DFT results

Y2ScN3 [P-3m1], Mg on Sc's site, in the growth that favours it most by r2SCAN with HSE06 band edges → defect formation enthalpy with the Fermi energy at midgap 1.05 eV
CaScMgIn [F-43m] by r²SCAN → Ca–Mg nearest-neighbor distance 3.20 Å, Sc–In nearest-neighbor distance 3.20 Å, Sc–Mg nearest-neighbor distance 3.20 Å
LaNpO2I2 [P4mm] by r2SCAN+rVV10 → Np–O nearest-neighbor distance 2.37 Å, La–O nearest-neighbor distance 2.38 Å, Np–I nearest-neighbor distance 3.40 Å, La–I nearest-neighbor distance 3.45 Å
CsCuPaTe3 [Cmcm] by r2SCAN+rVV10 shifted to the HSE06 gap → direct-transition absorption onset at α = 10 × 10⁴ cm⁻¹ 3.01 eV, direct contribution to the absorption coefficient at 589 nm 1.8 per μm, maximum theoretical PV efficiency for a 0.5-micrometer-thick absorber (direct absorption only) 17.3 %